Simulation summary

Crystal; Symmetry; Functional; Plasmonic quality −ε1/ε2 at 633 nm; Sunlight absorbed by an opaque piece [%]; Daylight through a 10 nm film [%]; Width of hyperbolic range [eV]; Mean interband ε2 from 800 to 2500 nm
BaCuBi; P-6m2, No. 187; r2SCAN+rVV10; 0.01; 57; 35; 0.00; 4.9